Computed values

AlMn in Pm-3m, No. 221
functional: SCAN
remark: not the ground state
magnetic moment per formula unit: 0.00 μB

Mn3WO6 in P-1, No. 2
functional: r2SCAN
magnetic moment per formula unit: 0.00 μB